First-principles data

r²SCAN + SOC gives p-type conduction in Na2LiAlP2 (Cmce, No. 64) a S at carrier concentration 1e+18 cm⁻³ and T = 300 K of 643 μV/K, a S at carrier concentration 1e+19 cm⁻³ and T = 300 K of 445 μV/K, a S at carrier concentration 1e+20 cm⁻³ and T = 300 K of 252 μV/K and a S at carrier concentration 1e+21 cm⁻³ and T = 300 K of 87 μV/K. r²SCAN + SOC gives electrons in TlTbTe2 (R-3m) (remark: The undoped crystal's own electrons and holes change the coefficient by 10 μV/K or more up to 10¹⁸ per cm³ at 600 K and up to 10¹⁹ at 900 K, and the second set's often at heavier doping and lower temperature too. Those values hang on the gap, and on giving electrons and holes the same relaxation time. r2SCAN usually makes a gap too narrow. In the DFT code and without spin-orbit coupling, HSE06 gives these bands a gap of 0.94 eV) a S at carrier concentration 1e+18 cm⁻³ and T = 300 K of -619 μV/K, a S at carrier concentration 1e+19 cm⁻³ and T = 300 K of -421 μV/K, a S at carrier concentration 1e+20 cm⁻³ and T = 300 K of -226 μV/K and a S at carrier concentration 1e+21 cm⁻³ and T = 300 K of -60 μV/K. HSE06 + SOC gives n-type carriers in MgZrN2 (Pnma, No. 62) a S at carrier concentration 1e+18 cm⁻³ and T = 300 K of -494 μV/K, a S at carrier concentration 1e+19 cm⁻³ and T = 300 K of -299 μV/K, a S at carrier concentration 1e+20 cm⁻³ and T = 300 K of -122 μV/K and a S at carrier concentration 1e+21 cm⁻³ and T = 300 K of -31 μV/K. r²SCAN + SOC gives n-type carriers in SmBi2O4Cl (P4/mmm, No. 123) a S at carrier concentration 1e+18 cm⁻³ and T = 300 K of -352 μV/K, a S at carrier concentration 1e+19 cm⁻³ and T = 300 K of -168 μV/K and a S at carrier concentration 1e+20 cm⁻³ and T = 300 K of -49 μV/K. r²SCAN + SOC gives n-type carriers in AgScSeS (R3m, No. 160) (remark: The undoped crystal's own electrons and holes change the coefficient by 10 μV/K or more up to 10¹⁸ per cm³ at 900 K, and the second set's often at heavier doping and lower temperature too. Those values hang on the gap, and on giving electrons and holes the same relaxation time. r2SCAN usually makes a gap too narrow. HSE06 gives these bands a gap of 1.82 eV) a S at carrier concentration 1e+18 cm⁻³ and T = 300 K of -617 μV/K, a S at carrier concentration 1e+19 cm⁻³ and T = 300 K of -419 μV/K, a S at carrier concentration 1e+20 cm⁻³ and T = 300 K of -225 μV/K and a S at carrier concentration 1e+21 cm⁻³ and T = 300 K of -70 μV/K. r²SCAN + SOC predicts that p-type conduction in BaMgSiO4 (barium magnesium orthosilicate) (P63, No. 173) (remark: The holes are so heavy that they may hop rather than move in bands, which the calculation assumes) has a S at carrier concentration 1e+18 cm⁻³ and T = 300 K of 774 μV/K, a S at carrier concentration 1e+19 cm⁻³ and T = 300 K of 576 μV/K, a S at carrier concentration 1e+20 cm⁻³ and T = 300 K of 377 μV/K and a S at carrier concentration 1e+21 cm⁻³ and T = 300 K of 180 μV/K. HSE06 + SOC predicts that p-type conduction in CaMg2(SO4)3 (P63/m, No. 176) (remark: The holes are so heavy that they may hop rather than move in bands, which the calculation assumes) has a S at carrier concentration 1e+18 cm⁻³ and T = 300 K of 800 μV/K, a S at carrier concentration 1e+19 cm⁻³ and T = 300 K of 601 μV/K, a S at carrier concentration 1e+20 cm⁻³ and T = 300 K of 403 μV/K and a S at carrier concentration 1e+21 cm⁻³ and T = 300 K of 205 μV/K. HSE06 + SOC predicts that p-type conduction in HgZnS2 (P-4m2, No. 115) has a S at carrier concentration 1e+18 cm⁻³ and T = 300 K of 520 μV/K, a S at carrier concentration 1e+19 cm⁻³ and T = 300 K of 324 μV/K, a S at carrier concentration 1e+20 cm⁻³ and T = 300 K of 145 μV/K and a S at carrier concentration 1e+21 cm⁻³ and T = 300 K of 51 μV/K. r²SCAN + SOC predicts that p-type conduction in Ba2PdO3 (Immm, No. 71) (remark: The undoped crystal's own electrons and holes change the coefficient by 10 μV/K or more up to 10¹⁸ per cm³ at 300 K, up to 10²⁰ at 600 K and up to 10²⁰ at 900 K, and the second set's often at heavier doping and lower temperature too. Those values, of which some even have their sign reversed, hang on the gap, and on giving electrons and holes the same relaxation time. r2SCAN usually makes a gap too narrow. HSE06 gives these bands a gap of 1.70 eV) has a S at carrier concentration 1e+18 cm⁻³ and T = 300 K of 353 μV/K, a S at carrier concentration 1e+19 cm⁻³ and T = 300 K of 433 μV/K, a S at carrier concentration 1e+20 cm⁻³ and T = 300 K of 239 μV/K and a S at carrier concentration 1e+21 cm⁻³ and T = 300 K of 62 μV/K. r²SCAN + SOC predicts that p-type conduction in Ag3NbSe2S2 (Cmm2, No. 35) has a S at carrier concentration 1e+18 cm⁻³ and T = 300 K of 527 μV/K, a S at carrier concentration 1e+19 cm⁻³ and T = 300 K of 336 μV/K, a S at carrier concentration 1e+20 cm⁻³ and T = 300 K of 180 μV/K and a S at carrier concentration 1e+21 cm⁻³ and T = 300 K of 69 μV/K. r²SCAN + SOC predicts that p-type conduction in Sr2CaO3 (Fddd, No. 70) has a S at carrier concentration 1e+18 cm⁻³ and T = 300 K of 684 μV/K, a S at carrier concentration 1e+19 cm⁻³ and T = 300 K of 487 μV/K, a S at carrier concentration 1e+20 cm⁻³ and T = 300 K of 299 μV/K and a S at carrier concentration 1e+21 cm⁻³ and T = 300 K of 151 μV/K. HSE06 + SOC gives n-type carriers in AgBiMo2O8 (I-4m2, No. 119) a S at carrier concentration 1e+18 cm⁻³ and T = 300 K of -609 μV/K, a S at carrier concentration 1e+19 cm⁻³ and T = 300 K of -412 μV/K, a S at carrier concentration 1e+20 cm⁻³ and T = 300 K of -225 μV/K and a S at carrier concentration 1e+21 cm⁻³ and T = 300 K of -84 μV/K.